the study of doping limits (r²SCAN, against HSE06's band edges) predicts that tetragonal lithium indate has an n-type Fermi-level limit below E$_{C}$ of -0.03 eV and an E$_{F}$ − E$_{V}$ at the p-type doping limit of 1.29 eV. the study of doping limits (r²SCAN, against HSE06's band edges) gives AgGa$_{2}$LiS$_{4}$ (I-4) an n-type Fermi-level limit below E$_{C}$ of 1.10 eV and an E$_{F}$ − E$_{V}$ at the p-type doping limit of 0.28 eV. the study of doping limits (r²SCAN+rVV10, against HSE06's band edges) predicts that K2In2Te3 (C2/m) has an n-type Fermi-level limit below E$_{C}$ of -0.219 eV and an E$_{F}$ − E$_{V}$ at the p-type doping limit of -0.38 eV.